1. tetragonal Y3Sn6N11 [P4bm]: PET-OMAD-S (machine-learned potential) volume of the unit cell 639.6 Å³, number of formula units Z 2, volume per atom 15.99 Å³
2. tetragonal TiNiCuSi2 [I-4m2]: AM05 volume of the unit cell (10 atoms) 128.6 Å³, volume per atom 12.86 Å³
3. ytterbium chromite orthochromite: r2SCAN+U volume of the unit cell 214.2 Å³, number of formula units Z 4
4. orthorhombic RuZnCd5 [Immm]: PET-OMat-S (machine-learned potential) volume of the unit cell 284.9 Å³, number of atoms in the cell 14, volume per atom 20.35 Å³
5. ScAlO3 [C2/c]: rigid-ion Morse (force field) volume of the unit cell 196.6 Å³, number of formula units Z 4
6. monoclinic Ta2FeNiS2 [Pm]: GGA-PBE volume of the unit cell (6 atoms) 89.52 Å³, volume per atom 14.92 Å³
7. cubic Co4MnFe3 [Im-3m]: r2SCAN+rVV10 volume of the unit cell (Z = 2) 182.2 Å³
8. Sr2Ni3PdSb4 [P-4m2]: r²SCAN volume of the unit cell (Z = 1) 212.8 Å³, volume per atom 21.28 Å³
9. tetragonal CsOs2P2 [I4/mmm]: r2SCAN+rVV10 volume of the unit cell 222.7 Å³, number of atoms in the cell 10, volume per atom 22.27 Å³
10. monoclinic RbTlSiSeS2 [C2/m]: r2SCAN+rVV10 volume of the unit cell 688.8 Å³, number of atoms in the cell 24
11. tetragonal Ta2FeRu5B2 [P4/mbm]: r²SCAN volume of the unit cell (20 atoms) 253.2 Å³, volume per atom 12.66 Å³
12. AgAlO2 [P63/mmc]: r²SCAN volume of the unit cell 88.24 Å³, number of formula units Z 2